Formula	Symmetry	Theory	Remark	Net moment per formula unit [μB]
CsTa8Si2Te8	P422	r2SCAN+rVV10	-	0.00
Fe3CoP4	Pmc21, orthorhombic	DFT (r2SCAN)	-	0.00
KBaN	F-43m, cubic	DFT (r2SCAN)	-	0.00
Gd2YAg2Al	I4mm, tetragonal	DFT (PBEsol)	another spin order may be lower	14.35
V5ReSi2	P-4m2	DFT (r2SCAN)	-	0.00
n = 3 Ruddlesden-Popper Ca4Ti3O10	-	r2SCAN+rVV10	-	0.00
Cs2TeSe2	Cmc21, orthorhombic	r2SCAN+rVV10	-	0.00
PrAuGe	P63mc, hexagonal	HSEsol	other calculations of this phase find no net moment	2.01
V6GeSn5	P3m1, trigonal	hybrid DFT (HSE06)	doubtful; another spin order may be lower	1.75
Tb2MgCoO6	P21/c	r2SCAN+U	4f moments left out	0.00
Zr3ZnN	Cmcm	DFT (r2SCAN)	-	0.00
1T-VTe2	-	DFT (LDA)	other calculations of this phase find no net moment	0.66